DFT results

## Sr<sub>4</sub>PbCl<sub>10</sub> (#87)
r2SCAN+rVV10 results
electron mass (in the ab plane): 7.3 m_e
electron mass (along c): 0.72 m_e

## Y<sub>2</sub>Al<sub>3</sub>Si<sub>2</sub> (#12)
DFT (r2SCAN) results
states at the Fermi level: 0.27 per eV per atom

## Rh<sub>2</sub>PdZn<sub>3</sub> (#123), at 12 GPa
hybrid DFT (HSE06) results
lowest optical phonon at the zone centre (negative if imaginary): 116.0 cm⁻¹

## PdIn<sub>6</sub>Bi<sub>2</sub> (#189)
r2SCAN+rVV10 results
remark: elastically unstable
density: 8.58 g/cm³

## beta-LuAlB<sub>4</sub>
DFT (r2SCAN) results
bulk modulus: 188 GPa

## η-MgZn<sub>2</sub>(11-23) surface
DFT (r2SCAN) results
surface energy: 1.0 J/m2

## NbNi<sub>4</sub> (#74)
DFT (r2SCAN) results
unscreened plasma energy of free electrons: 2.35 eV
least unscreened plasma energy over polarisations: 1.54 eV
lowest plasmon: 15.10 eV
sunlight absorbed by an opaque piece: 35 %
daylight through a 10 nm film: 9 %
width of hyperbolic range: 0.00 eV

## LaIn<sub>2</sub> (#74)
DFT (r2SCAN) results
highest phonon frequency: 157 cm-1
mean phonon frequency: 95 cm-1
Debye temperature of the mean phonon frequency: 182 K
widest phonon gap: 0 cm-1
zero point energy: 17.7 meV/atom
isochoric specific heat at 298 K: 0.199 J/(g K)